Calculations on Rb2AuF (R-3m) with r²SCAN yield a unit-cell volume (hexagonal axes, 12 atoms) of 363.5 Å³.
Calculations on TaNbPd12Zn2 (I4/mmm) with r²SCAN yield a cell volume of 476.8 Å³ and a number of atoms in the cell of 32.
With r²SCAN, we obtain for Ru4WSc3 (R-3m, rhombohedral) a unit cell volume (hexagonal axes) of 380.4 Å³, a number of atoms in the cell of 24 and a volume per atom of 15.85 Å³.
Calculations on Ti3La4O12 (R-3, rhombohedral) with PBEsol yield a unit cell volume (hexagonal axes) of 687.4 Å³ and a number of formula units Z of 3.
Calculations on YKO2 (R-3m, rhombohedral) with LDA yield a volume of the conventional unit cell (hexagonal axes, Z = 3) of 180.8 Å³.
With HSE06, we obtain for V3Ir5 (Amm2) a unit cell volume (16 atoms) of 216.1 Å³.
Calculations on CaB2Se6 (Cmce, orthorhombic) with r2SCAN+rVV10 yield a unit cell volume of 843.5 Å³ and a number of formula units Z of 4.
Calculations on HgMgS2 (P3m1, trigonal) with PET-OMAD-S (machine-learned potential) yield a cell volume of 191.3 Å³ and a number of formula units Z of 2.
With PET-OMat-S (machine-learned potential), we obtain for Hf2TaC3 (Immm, orthorhombic) a cell volume V of 144.4 Å³ and a number of atoms in the cell of 12.
Calculations on In2Ga2AsSb3 (Pm, monoclinic) with LDA yield a volume of the conventional unit cell of 233.8 Å³, a number of formula units Z of 1 and a volume per atom of 29.23 Å³.
Calculations on Sr2PbTiO6 (P4mm) with PET-MAD-S 1.6 (machine-learned potential) yield a unit cell volume of 139.0 Å³ and a number of atoms in the cell of 10.
With r2SCAN+rVV10, we obtain for ordered Rb0.75K0.25Br (Pm-3m, cubic) a unit-cell volume (8 atoms) of 311.8 Å³.
With PBEsol, we obtain for ScAcAg2Se4 (P2/m, monoclinic) a cell volume V (Z = 1) of 191.7 Å³.
Calculations on AgBa2LiP2 (P-6m2, hexagonal) with PET-MAD-S 1.6 (machine-learned potential) yield a unit-cell volume (Z = 1) of 154.6 Å³.
With PBEsol, we obtain for Al4P2AsSb (Pm, monoclinic) a unit cell volume of 184.9 Å³, a number of formula units Z of 1 and a volume per atom of 23.12 Å³.
With TPSS, we obtain for SnZnAg (F-43m, cubic) a volume of the conventional unit cell (12 atoms) of 254.4 Å³.
Calculations on B2O3NH3 (P1) with r²SCAN yield a unit-cell volume (9 atoms) of 71.55 Å³.
With r2SCAN+D4, we obtain for N2Se2S4O4 (P1, triclinic) a volume of the conventional unit cell (Z = 1) of 218.6 Å³.
With r²SCAN, we obtain for MoCaSrO5 (P1, triclinic) a unit cell volume (Z = 1) of 129.5 Å³.
Calculations on PdNiRb2F6 (P4/mmm, tetragonal) with r2SCAN+U yield a unit-cell volume of 147.5 Å³, a number of atoms in the cell of 10 and a volume per atom of 14.75 Å³.
With OFR2, we obtain for Zr2Ni3Si4 (P-3m1) a unit cell volume of 137.6 Å³ and a number of formula units Z of 1.
With PET-OMat-S (machine-learned potential), we obtain for Fe9Al2In (P-3m1) a unit-cell volume of 153.2 Å³ and a number of formula units Z of 1.
Calculations on WSr3S6 (C2/m, monoclinic) with r²SCAN yield a volume of the unit cell of 514.4 Å³ and a number of atoms in the cell of 20.
Calculations on Pb2LiNaS3 (Cm, monoclinic) with PBEsol yield a unit-cell volume (14 atoms) of 357.5 Å³.
Calculations on GaIn5Pt3K (Pmmn, orthorhombic) with r2SCAN+rVV10 yield a volume of the unit cell of 474.0 Å³ and a number of atoms in the cell of 20.
With PBE, we obtain for zinc-blende SiGe (F-43m) a unit cell volume (8 atoms) of 179.8 Å³.
With PBE, we obtain for GaSb (Pm-3m) a conventional cell volume (Z = 1) of 47.16 Å³.
With r2SCAN+D3(BJ), we obtain for Ta2MgO6 (Amm2, orthorhombic) a unit cell volume (18 atoms) of 303.0 Å³ and a volume per atom of 16.83 Å³.
With rev-vdW-DF2, we obtain for WPt2 (I4/mmm) a volume of the unit cell of 93.66 Å³, a number of formula units Z of 2 and a volume per atom of 15.61 Å³.
With r²SCAN, we obtain for Ir3CoMn4 (P63/mmc, hexagonal) a unit cell volume (Z = 2) of 216.2 Å³ and a volume per atom of 13.51 Å³.
With PBE, we obtain for Rb2WI6 (Fm-3m) a conventional cell volume of 1533 Å³ and a number of formula units Z of 4.
With r2SCAN+U, we obtain for NiGeTeO6 (P-31c, trigonal) a cell volume of 190.6 Å³, a number of formula units Z of 2 and a volume per atom of 10.59 Å³.